DFT results

Li2Sc2CS2 [R-3m] by r²SCAN => unit cell volume (hexagonal axes, Z = 3) 310.2 Å³
Sr$_3$CdF$_8$ [Pm$\bar{3}$m, cubic] by GGA-PBE => cell volume (12 atoms) 191.7 Å³
TaAl$_2$Si [I4/mmm, tetragonal] by r²SCAN => unit cell volume 120.5 Å³, number of atoms in the cell 8
MgCdZn2Be4Te8 [P1] by r²SCAN => cell volume V 427.2 Å³, number of formula units Z 1
MgGe$_2$S$_2$Se [Immm, orthorhombic] by DFT-LDA => unit cell volume (12 atoms) 229.5 Å³, volume per atom 19.13 Å³
Ca2Hf3O8 [C2/m] by r²SCAN => unit cell volume (26 atoms) 366.1 Å³
hexagonal La$_2$O$_3$ by GGA-PBE => unit cell volume (5 atoms) 83.20 Å³, volume per atom 16.64 Å³
Ag2Cd5SnO8 [I4/mmm] by r²SCAN => volume of the conventional unit cell 420.5 Å³, number of formula units Z 2, volume per atom 13.14 Å³